Simulation summary

monoclinic Ba5SrO6 (space group C2/m, monoclinic) was studied in r2SCAN, where its CBM shift per unit temperature at room temperature excluding lattice expansion equals 0.05 meV/K, its CBM ZPR (fixed lattice) equals -111 meV and its phonon-induced CBM shift at room temperature in a fixed cell equals -77 meV. Within r2SCAN, triclinic ordered Hf0.25Ti0.75O2 (space group P-1, triclinic) is found to have a temperature coefficient of the valence band edge at room temperature (fixed lattice) of 0.68 meV/K, a zero-point renormalization of the valence band maximum at fixed lattice parameters of 330 meV and a fixed-lattice ΔE_VBM(300 K) of 455 meV. tetragonal Ag2ZnSnS4 (space group I-4, tetragonal) was studied in r2SCAN, where its CBM shift per unit temperature at room temperature excluding lattice expansion equals -0.15 meV/K, its CBM ZPR (fixed lattice) equals -36 meV and its phonon-induced CBM shift at room temperature in a fixed cell equals -64 meV. Within r2SCAN, trigonal SiC (space group P3m1, trigonal) is found to have a temperature coefficient of the valence band edge at room temperature (fixed lattice) of 0.11 meV/K, a zero-point renormalization of the valence band maximum at fixed lattice parameters of 112 meV and a fixed-lattice ΔE_VBM(300 K) of 127 meV. Within r2SCAN, hexagonal Ba3(BO3)As (space group P63/mmc, hexagonal) is found to have a temperature coefficient of the valence band edge at room temperature (fixed lattice) of 0.25 meV/K, a zero-point renormalization of the valence band maximum at fixed lattice parameters of 96 meV and a fixed-lattice ΔE_VBM(300 K) of 145 meV. orthorhombic Te2SO7 (space group Pmn21, orthorhombic) was studied in r2SCAN, where its CBM shift per unit temperature at room temperature excluding lattice expansion equals -0.94 meV/K, its CBM ZPR (fixed lattice) equals -326 meV and its phonon-induced CBM shift at room temperature in a fixed cell equals -519 meV. Ca3MoO6 (space group R-3) was studied in r2SCAN, where its CBM shift per unit temperature at room temperature excluding lattice expansion equals -0.27 meV/K, its CBM ZPR (fixed lattice) equals -304 meV and its phonon-induced CBM shift at room temperature in a fixed cell equals -338 meV.